compound	space group	theory	result
Ba2MgS2Br2	I4/mmm, no. 139	BLYP+D3(BJ)	cell volume 409.0 Å³; number of atoms in the cell 14
Sc3TiN4	Pm-3m, no. 221	r2SCAN	cell volume (8 atoms) 86.53 Å³; volume per atom 10.82 Å³
VAl	Cmcm, no. 63	r2SCAN	cell volume 113.6 Å³; number of atoms in the cell 8
KPtGa4Ge2	Pmm2, no. 25	r2SCAN+rVV10	cell volume (8 atoms) 156.4 Å³; volume per atom 19.55 Å³